r2SCAN+U gives ZnMnO₂ (space group No. 122) a vibrational entropy (50 K) of 7.6 J/(mol K), a vibrational entropy (100 K) of 26.0 J/(mol K), a vibrational entropy (200 K) of 61.6 J/(mol K), a vibrational entropy (298 K) of 91.2 J/(mol K), a vibrational entropy (600 K) of 153.2 J/(mol K) and a vibrational entropy (1000 K) of 202.4 J/(mol K).